* CuGa2Pt8 (C2/m): r²SCAN plasma energy 3.67 eV, √⟨v_F²⟩ 3.10 ×10⁵ m/s, product of electrical resistivity ρ and carrier mean free path λ 14.1 ×10⁻¹⁶ Ω m², minimum plasma frequency 3.54 eV, max. plasma freq. 3.84 eV, product of bulk resistivity and mean free path (ρ_0λ) along the optimal axis 12.5 ×10⁻¹⁶ Ω m²
* AgAlCd2O4 (I-42m), antisite Ag on the Cd sublattice (Ag_{Cd}): r2SCAN with HSE06 band edges (remark: further charges may be stable) E(0/-1) - E_VBM 0.95 eV, E_CBM - E(0/-1) 0.41 eV